{"formula": "Sr3Cu2In3 intermetallic", "sg": "C2/m", "xc": "r2SCAN", "electrons per atom (filled shells, Cu 3d)": 9.8, "band centre from the Fermi level (filled shells, Cu 3d) [eV]": -3.10, "electrons per atom (filled shells, In 5s)": 1.6, "band centre from the Fermi level (filled shells, In 5s) [eV]": -5.28, "electrons per atom (filled shells, In 5p)": 2.8, "band centre from the Fermi level (filled shells, In 5p) [eV]": -1.59}
{"formula": "Ca2Sn3Bi3", "sg": "P-62m", "xc": "r2SCAN+rVV10", "field gradient Vzz (Ca) [×10²¹ V/m²]": -0.01, "field gradient Vzz (Sn) [×10²¹ V/m²]": -9.75, "field gradient's asymmetry (Sn)": 0.47, "field gradient Vzz (Bi) [×10²¹ V/m²]": -28.0, "field gradient's asymmetry (Bi)": 0.79, "quadrupole coupling size (Bi) [MHz]": 286}
{"formula": "PtAg3 intermetallic", "sg": "Pm-3m", "case": "under an applied pressure of 2 GPa", "xc": "OFR2", "volume [Å³ per atom]": 16.0}
{"formula": "Y4Cu3In intermetallic", "sg": "Pmm2", "xc": "r2SCAN", "energy above hull [meV/atom]": 67, "cohesive energy [eV/atom]": 4.11, "density [g/cm³]": 5.92}
{"formula": "ZrRu2 in contact with α-Ga2O3(0001)", "xc": "r2SCAN", "interface energy [J/m²]": -1.53}
{"formula": "MgMoF6", "sg": "C2/m", "case": "sheet, 1 layer", "xc": "r2SCAN+D3(BJ)-ATM", "cleavage energy [J/m²]": 0.25}
{"formula": "KBrF6", "sg": "R-3m", "case": "positive charge carriers (holes)", "xc": "r2SCAN with spin–orbit coupling", "Seebeck coefficient at 600 K (doping 1e+18 per cm³) [μV/K]": 791, "Seebeck coefficient at 600 K (doping 1e+19 per cm³) [μV/K]": 593, "Seebeck coefficient at 600 K (doping 1e+20 per cm³) [μV/K]": 395, "Seebeck coefficient at 600 K (doping 1e+21 per cm³) [μV/K]": 201}
{"formula": "rubidium strontium neptunium oxide (Rb2Sr2NpO6)", "sg": "C2/m", "xc": "r2SCAN+U", "net moment [μB per atom]": 0.09}
{"formula": "AlGa3BSb5", "sg": "R3m", "case": "under biaxial strain of +3% in the (0001) plane", "xc": "r2SCAN", "volume [Å³ per atom]": 28.1}
{"formula": "CuPt-ordered InAs0.5P0.5", "case": "P_In defect, lattice site 3a (0 0 0), growth environment most favourable for its incorporation", "xc": "r2SCAN+rVV10 with HSE06 band edges", "formation energy with Fermi level at valence band top (charge +2) [eV]": 0.51, "formation energy with Fermi level at valence band top (charge +1) [eV]": 1.24, "formation energy with Fermi level at valence band top (charge 0) [eV]": 2.02, "formation energy with Fermi level at valence band top (charge -1) [eV]": 3.52}
{"formula": "scandium nitride (Sc2N)", "sg": "P6_3mc", "xc": "HSE06", "sizes of the largest moments within atomic spheres (Sc) [μB]": 0.20}
{"formula": "K3SiF7", "sg": "P4/mbm", "case": "positive charge carriers (holes)", "xc": "HSE06 with spin–orbit coupling", "remark": "The holes are so heavy that they may hop rather than move in bands, which the calculation assumes", "Seebeck coefficient at 900 K (doping 1e+18 per cm³) [μV/K]": 896, "Seebeck coefficient at 900 K (doping 1e+19 per cm³) [μV/K]": 697, "Seebeck coefficient at 900 K (doping 1e+20 per cm³) [μV/K]": 499, "Seebeck coefficient at 900 K (doping 1e+21 per cm³) [μV/K]": 299}